r2SCAN run on La₂NiGeP [P6₃/mmc] finished: unit cell volume (10 atoms) = 238.8 Å³
MACE-MPA-0 (machine-learned potential) run on Co₂PdGeSi₂ [P4/mmm] (remark: doubtful: it relaxed to a cell whose proportions differ from the given one's by over 8%) finished: conventional cell volume = 73.10 Å³, number of atoms in the cell = 6
r²SCAN+rVV10 run on Pd2Se3 [R-3m] finished: volume of the conventional unit cell (hexagonal axes, 30 atoms) = 586.2 Å³
PBEsol run on GaAl₄P₅ [I4̄m2] finished: volume of the conventional unit cell = 408.0 Å³, number of formula units Z = 2
r2SCAN run on KBa₂NpO₅ [Immm] finished: cell volume V = 352.3 Å³, number of atoms in the cell = 18
PBEsol run on beta-HGaO2 [Pmn21] finished: cell volume V (Z = 2) = 62.53 Å³
PET-OMAD-S (machine-learned potential) run on RuPdGa2 [Cmmm] finished: conventional cell volume = 110.0 Å³, number of atoms in the cell = 8
SevenNet-0 (machine-learned potential) run on Ta₆PtPd [P4/mmm] finished: unit-cell volume = 140.3 Å³, number of atoms in the cell = 8, volume per atom = 17.54 Å³
r2SCAN run on HfSnN2 [R-3m] finished: unit cell volume (hexagonal axes) = 167.6 Å³, number of atoms in the cell = 12
LDA run on Ti4AlB5 [Cmcm] finished: conventional cell volume = 395.2 Å³, number of formula units Z = 4
rVV10 run on zinc hexathiohypodiphosphate (Zn₂P₂S₆) [C2/m] finished: cell volume V (20 atoms) = 408.0 Å³
r²SCAN+rVV10 run on ZnGa₂SiS₆ [Fdd2] finished: cell volume V (Z = 8) = 1665 Å³
r²SCAN+rVV10 run on ZrAu₂AsP [P3m1] finished: unit cell volume (Z = 1) = 95.40 Å³
rev-vdW-DF2 run on SnO2 [C2/c] finished: unit cell volume (Z = 8) = 379.6 Å³, volume per atom = 15.82 Å³
r2SCAN run on Zr₄Si₄Se₃S [I4mm] finished: unit cell volume = 446.2 Å³, number of formula units Z = 2, volume per atom = 18.59 Å³
PET-MAD-S 1.6 (machine-learned potential) run on Ta₃WC₄ [C2/c] finished: volume of the unit cell (32 atoms) = 348.5 Å³
PBEsol run on LaCd2Ge2 [P-3m1] finished: unit cell volume = 120.6 Å³, number of atoms in the cell = 5, volume per atom = 24.13 Å³
r2SCAN run on Ba₂Rh₂Ir₃B₄ [Fmmm] finished: unit cell volume (Z = 4) = 663.1 Å³
PBE run on Na₂TaNbO₆ [P4/m] finished: cell volume V = 122.1 Å³, number of formula units Z = 1
PBE run on zinc fluorozirconate (ZnZrF₆) [R3̄] finished: unit cell volume (hexagonal axes) = 399.1 Å³, number of atoms in the cell = 24
MS2 run on Ga₃Al₂InN₃P₃ [P31m] finished: unit-cell volume (12 atoms) = 193.5 Å³
PBEsol run on Ga₄Al₂PSb₄As [P1] finished: volume of the conventional unit cell = 313.1 Å³, number of atoms in the cell = 12, volume per atom = 26.09 Å³
r2SCAN run on Cd₂HgZnTe₄ [Pmm2] finished: unit cell volume = 268.1 Å³, number of formula units Z = 1
r2SCAN run on cotunnite-type calcium dihydride [Pnma] finished: cell volume V (Z = 4) = 142.1 Å³, volume per atom = 11.84 Å³
PBE run on Zr₄CoAg [I422] finished: cell volume = 237.5 Å³, number of atoms in the cell = 12
PET-MAD-S 1.6 (machine-learned potential) run on Li₂ZnSnSe₄ [I4̄] finished: unit cell volume = 397.0 Å³, number of atoms in the cell = 16, volume per atom = 24.81 Å³
r2SCAN run on CsAuF6 [R-3] finished: conventional cell volume (hexagonal axes, 24 atoms) = 426.7 Å³
MACE-MPA-0+D3(BJ) (machine-learned potential) run on Hf₅ZrSi₂O₁₆ [I4̄m2] finished: volume of the unit cell = 504.0 Å³, number of formula units Z = 2, volume per atom = 10.50 Å³
r2SCAN run on Co₇Cu [Fm3̄m] finished: unit cell volume (32 atoms) = 348.4 Å³
Stillinger-Weber (force field) run on Cd₆S₂Se₃Te [P3m1] finished: cell volume = 331.7 Å³, number of atoms in the cell = 12
PBEsol run on Cd2SnSeS3 [Cm] finished: cell volume V = 371.0 Å³, number of atoms in the cell = 14
rVV10 run on CuC2NH2Br [P-1] finished: conventional cell volume (14 atoms) = 190.7 Å³